We ran r2SCAN+rVV10 on KSb₄F₁₃ [#87] and found that its total magnetic moment per formula unit is 0.00 μB. We ran r2SCAN+U+rVV10 on CsWH₂Cl₈ [#2] and found that its total spin moment is 0.00 μB/formula unit.